Simulation summary

With GGA-PBEsol, we obtain for Ca6SnSiNF (F-43m) a formation enthalpy of -1.24 eV per atom.

With HSE, we obtain for Cu2ZnSiSe2S2 (P1) a computed E_gap of 2.40 eV.

With MS-PBEl, we obtain for Sn6SiO8 (F-43m) a computed Eg (direct) of 1.868 eV.

With r2SCAN+U, we obtain for SrCeI4 (C2/c) an average Bader volume of Sr of 21.1 Å3, an average Bader volume of Ce of 24.4 Å3 and an average Bader volume of I of 47.8 Å3.

With MS-PBEl, we obtain for TiTaCu5Pt (Pmm2) (-3.6% biaxial strain in the (001) plane, other dimensions held) a computed E_gap of 0.00 eV.

With r2SCAN+U, we obtain for SrCo2(PO4)2 (P-1) an elastic tensor component C11 of 114 GPa, an elastic tensor component C12 of 55.1 GPa, an elastic tensor component C13 of 43.6 GPa, an elastic tensor component C22 of 96.1 GPa, an elastic tensor component C23 of 47.9 GPa and an elastic tensor component C33 of 85.7 GPa.

With r²SCAN, we obtain for NbAu2Zn3 (P4/mmm) a shear modulus G of 34.1 GPa, an E of 94.8 GPa, a Poisson's ratio of 0.39, a ρ_calc of 12 g/cm³, an inverse volume compressibility of 141 GPa and a universal anisotropy factor AU of 3.6.

With mTASK, we obtain for the (11-20) face of ordered Cs0.5Na2.5Bi (P3m1) (10.9 Å film) a surface electron affinity χ of 1.06 eV.

With r²SCAN, we obtain for the (120) face of Sc3Au4Zn2 (Amm2) a γ_surf of 1.24 J/m².

Calculations on Cu3SeS (Ama2) with r²SCAN yield a width of the hyperbolic frequency range of 0.01 eV and an absorptive part ε2 of the interband dielectric function averaged from 800 to 2500 nm of 8.1.

Calculations on PrAlH6 (R-3m) with r²SCAN yield a shear modulus G of 52.2 GPa, an E of 126 GPa, a Poisson's ratio of 0.21, a ρ_calc of 3.83 g/cm³, an inverse volume compressibility of 71.1 GPa and a universal anisotropy factor AU of 0.96.

Calculations on La2PdAg (P21/m) with r²SCAN yield an ε″ (interband, 3 eV) of 8.7 and an ε″ (interband, 5 eV) of 5.6.